the lanthanum samarium rhodium silicide LaSmRh4Si4 (Cmmm) was studied in MACE-MPA-0 (machine-learned potential), where its conventional cell volume equals 347.8 Å³ and its number of atoms in the cell equals 20.
Mg3S2Se (Immm) was studied in DFT-PBEsol, where its conventional cell volume (Z = 2) equals 219.6 Å³.
the Zr-Au-Al compound ZrAuAl (Imma) was studied in AM05, where its volume of the unit cell (12 atoms) equals 212.7 Å³.
Co3AlSi5 (C2/c) was studied in PET-OMat-S (machine-learned potential), where its conventional cell volume (Z = 4) equals 478.2 Å³.
Within DFT-PBE, the manganese iron gallium silicide Mn3Fe3GaSi (R3m) (remark: doubtful) is found to have a cell volume (hexagonal axes, 24 atoms) of 278.8 Å³.
Within DFT-PBEsol, O4 Pd1 Se1 (C2/c) is found to have a conventional cell volume of 379.4 Å³ and a number of formula units Z of 4.
Within SevenNet-0 (machine-learned potential), the indium aluminum oxide InAlO3 (R3c) is found to have a conventional cell volume (hexagonal axes, Z = 6) of 316.8 Å³.
Within DFT-r2SCAN, the Ba-Mg-Cd compound Ba4MgCd (P4/mmm) is found to have a unit cell volume (6 atoms) of 294.1 Å³.